hybrid DFT (HSE06) run on Sr2Rh [No. 225] finished: lowest zone-center optical phonon frequency (negative if imaginary) = 91.66 cm-1